First-principles data

| Crystal | Symmetry | Method | Four-phonon contribution to the total scattering rate of heat-carrying phonons at 300 K (BTE, r2SCAN) [%] | Phonon MFP at 50% of cumulative κL at 300 K from the Boltzmann transport equation with r2SCAN [nm] |
|---|---|---|---|---|
| Bi8Te3 | R-3m | r²SCAN+D4 | 23.5 | 16.2 |